DFT results

| Compound | Symmetry | Theory | Remark | Result |
|---|---|---|---|---|
| LiBeF3 | R-3 | r²SCAN+rVV10 | - | volume of the unit cell (hexagonal axes) 2972 Å³; number of formula units Z 36 |
| La₅CoIn₂ | Pbam | r2SCAN meta-GGA | - | cell volume (Z = 2) 506.2 Å³ |
| RhPd₃ | I4/mmm | optB88-vdW | doubtful | volume of the conventional unit cell 119.9 Å³; number of atoms in the cell 8 |
| α-PbO2-type SnO2 | Pbcn | AM05 | - | unit cell volume (12 atoms) 147.3 Å³ |
| LaRuGe₂ | R3̄m | PET-OMat-S (machine-learned potential) | - | unit-cell volume (hexagonal axes, Z = 3) 247.7 Å³ |
| CsVTeO₆ | Ima2 | r2SCAN meta-GGA | - | conventional cell volume 513.7 Å³; number of atoms in the cell 36 |
| CaSc₃N | Pm3̄m | PET-OMat-S (machine-learned potential) | - | unit-cell volume 103.1 Å³; number of atoms in the cell 5; volume per atom 20.62 Å³ |
| brookite TiO₂ | - | Buckingham (force field) | - | cell volume (Z = 8) 253.6 Å³ |
| NaLi2(CN2)(N3) | P-1 | r²SCAN+rVV10 | - | cell volume V 106.6 Å³; number of formula units Z 1 |
| Nb₄C₃ | R3̄m | PBE+D3(BJ) | - | unit cell volume (hexagonal axes, Z = 3) 256.0 Å³ |
| In₄BP₂Sb₃ | R3m | DFT-LDA | - | volume of the unit cell (hexagonal axes) 804.4 Å³; number of atoms in the cell 30 |
| hieratite (K₂SiF₆) | - | SevenNet-0 (machine-learned potential) | - | unit cell volume 565.4 Å³; number of atoms in the cell 36 |
| KLiIBr | P3m1 | r²SCAN+rVV10 | - | unit cell volume (4 atoms) 139.5 Å³ |
| Ga2Al2BP5 | R3m | DFT (PBE) | - | volume of the conventional unit cell (hexagonal axes, 30 atoms) 571.6 Å³; volume per atom 19.05 Å³ |
| BaMgBi₂ | I4/mmm | r2SCAN meta-GGA | - | unit cell volume 555.4 Å³; number of formula units Z 4 |
| ordered Sn₀.₅Si₀.₅O₂ | I4̄ | DFT (PBE) | - | unit cell volume 222.2 Å³; number of atoms in the cell 12 |
| ZnPdScF₇ | P2₁/c | r2SCAN meta-GGA | - | cell volume (80 atoms) 952.0 Å³ |
| W₁₈O₅₃ | P1̄ | r2SCAN meta-GGA | - | volume of the conventional unit cell 1003 Å³; number of formula units Z 1 |
| ZrAgSn | P6̄2m | DFT (PBEsol) | - | cell volume 181.1 Å³; number of atoms in the cell 9 |
| La2CrO6 | C2/c | r2SCAN meta-GGA | - | cell volume (Z = 4) 513.0 Å³ |
| NaTlFe2Cl8 | C2/m | r²SCAN+U+rVV10 | - | volume of the unit cell (Z = 2) 681.4 Å³ |
| Ca₅(BO₃)₃F | Cm | r2SCAN meta-GGA | - | conventional cell volume 452.2 Å³; number of formula units Z 2; volume per atom 12.56 Å³ |
| CaSnCl₄ | C2/m | r²SCAN+rVV10 | - | unit cell volume (12 atoms) 341.2 Å³ |
| Fe₃Ni₄Pd | Pmma | r2SCAN meta-GGA | - | unit-cell volume (Z = 2) 186.2 Å³ |